Computed values

With r2SCAN meta-GGA, we obtain for cadmium mercury sulfide (Cd5HgS6) [P31m, trigonal] (remark: doubtful) a κ_lat ⊥ c at 300 K of 3.216 W/mK and an average lattice thermal conductivity of the isotopically pure crystal at 300 K of 3.482 W/mK.